We ran r²SCAN on F on O's site next to N on O's site in monoclinic HfO2 (P21/c) and found that its minimum energy found with respect to the nearest pair for charge 0 and defect–defect distance 3.56 Å is 0.13 eV, its minimum energy found with respect to the nearest pair for charge 0 and defect–defect distance 4.03 Å is 0.05 eV, its minimum energy found with respect to the nearest pair for charge 0 and defect–defect distance 4.17 Å is 0.07 eV, its minimum energy found with respect to the nearest pair for charge 0 and defect–defect distance 4.26 Å is -0.02 eV, its minimum energy found with respect to the nearest pair for charge 0 and defect–defect distance 4.61 Å is 0.17 eV and its minimum energy found with respect to the nearest pair for charge 0 and defect–defect distance 4.72 Å is 0.19 eV.